Simulation summary

When C4 Nb2 Sc1 Ta1 in P2/m, no. 10 is calculated with r²SCAN, the elastic constant C44 is 225 GPa, the elastic constant C55 is 224 GPa, the elastic constant C66 is 208 GPa, the elastic constant C15 is -30.4 GPa, the elastic constant C25 is 28.7 GPa and the elastic constant C35 is -4.2 GPa.
We ran r²SCAN on Pd2 Sc1 in Pnma, no. 62 and found that its elastic constant C11 is 228 GPa, its elastic constant C12 is 117 GPa, its elastic constant C13 is 86.7 GPa, its elastic constant C22 is 182 GPa, its elastic constant C23 is 129 GPa and its elastic constant C33 is 208 GPa.
When Ru6 Sc1 Ti5 in Immm, no. 71 is calculated with r²SCAN, the elastic constant C44 is 85.0 GPa, the elastic constant C55 is 154 GPa and the elastic constant C66 is 84.7 GPa.
When Ga3 In3 Y2 in Pmmm, no. 47 is calculated with r²SCAN, the elastic constant C44 is 30.8 GPa, the elastic constant C55 is 31.1 GPa and the elastic constant C66 is 34.6 GPa.
We ran r²SCAN on Al4 Au1 Ba2 Pt1 in Amm2, no. 38 and found that its elastic constant C44 is 16.9 GPa, its elastic constant C55 is 23.9 GPa and its elastic constant C66 is 54.9 GPa.
We ran r²SCAN on Sc6Ge2SbTe3 in C2/m and found that its elastic constant C11 is 145 GPa, its elastic constant C12 is 29.1 GPa, its elastic constant C13 is 33.7 GPa, its elastic constant C22 is 130 GPa, its elastic constant C23 is 55.5 GPa and its elastic constant C33 is 123 GPa.
We ran r²SCAN on Zr3Ir2CuGa2Al in Amm2 and found that its elastic constant C44 is 81.7 GPa, its elastic constant C55 is 102 GPa and its elastic constant C66 is 97.6 GPa.
When Si6 Ti2 W1 in C222, no. 21 is calculated with r²SCAN, the elastic constant C44 is 131 GPa, the elastic constant C55 is 130 GPa and the elastic constant C66 is 164 GPa.
When Au1 Pd1 Sb1 Sn1 in P3m1, no. 156 is calculated with r²SCAN, the elastic constant C11 is 131 GPa, the elastic constant C12 is 92.7 GPa, the elastic constant C13 is 70.6 GPa, the elastic constant C33 is 171 GPa, the elastic constant C44 is 30.7 GPa and the elastic constant C14 is 3.0 GPa.
When Ni(BF4)F in C2/c is calculated with r2SCAN+U, the elastic constant C46 is -2.9 GPa.
When Ag1 Al1 Ca6 in I4/mmm, no. 139 is calculated with r²SCAN, the elastic constant C11 is 43.8 GPa, the elastic constant C12 is 12.1 GPa, the elastic constant C13 is 18.8 GPa, the elastic constant C33 is 32.1 GPa, the elastic constant C44 is 20.1 GPa and the elastic constant C66 is 15.2 GPa.
We ran r2SCAN+rVV10 on Au1 Ca2 Sb1 in Fm-3m, no. 225 and found that its elastic constant C11 is 108 GPa, its elastic constant C12 is 22.9 GPa and its elastic constant C44 is 24.8 GPa.
When Ga1 La1 Mn1 O5 in Pbam, no. 55 is calculated with r2SCAN+U, the elastic constant C44 is 59.9 GPa, the elastic constant C55 is 75.2 GPa and the elastic constant C66 is 82.3 GPa.
When Al1 Sc1 Zr1 in I4mm, no. 107 is calculated with r²SCAN, the elastic constant C11 is 146 GPa, the elastic constant C12 is 32.3 GPa, the elastic constant C13 is 82.0 GPa, the elastic constant C33 is 102 GPa, the elastic constant C44 is 95.8 GPa and the elastic constant C66 is 37.3 GPa.
We ran r2SCAN+U on Ga2 Mg1 O6 V1 in P1, no. 1 and found that its elastic constant C44 is 86.2 GPa, its elastic constant C55 is 77.5 GPa, its elastic constant C66 is 105 GPa, its elastic constant C14 is -8.9 GPa, its elastic constant C15 is 4.1 GPa and its elastic constant C16 is 5.3 GPa.
When Cu1 Zn6 Zr2 in P-3m1, no. 164 is calculated with r²SCAN, the elastic constant C11 is 169 GPa, the elastic constant C12 is 79.3 GPa, the elastic constant C13 is 96.2 GPa, the elastic constant C33 is 134 GPa, the elastic constant C44 is 41.6 GPa and the elastic constant C14 is 30.4 GPa.